Computed values

When Na1 Ni2 O4 [P2/m, #10] is calculated with r²SCAN+U (remark: the magnetic order is undecided), the largest site-resolved magnetic moment is 0.97 Bohr magnetons, the magnetic polarization J is 0.15 T and the energy by which FM order is favored over the best competing order is 0.0 meV per magnetic atom.